First-principles data

According to r2SCAN, Zr3Bi (I-4) has a total magnetic moment of 0.00 μB/formula unit.
At the r2SCAN level, Mn3FeCo4 (P4/mmm, No. 123) shows a total magnetic moment of 17.1 μB/formula unit.